Simulation summary

With r2SCAN, we obtain for Hf2TiPdN (space group P4/mmm) a cell volume of 78.50 Å³, a number of formula units Z of 1 and a volume per atom of 15.70 Å³.
Calculations on NbMo5W3 (space group Imm2) with PET-OMat-S (machine-learned potential) yield a volume of the unit cell (18 atoms) of 291.0 Å³.
With LAK, we obtain for ZnIn2Te4 (space group I-4) a unit cell volume of 511.1 Å³ and a number of atoms in the cell of 14.
With r2SCAN, we obtain for Ag2CdSiSTe3 (space group P1) a unit cell volume (Z = 2) of 463.5 Å³.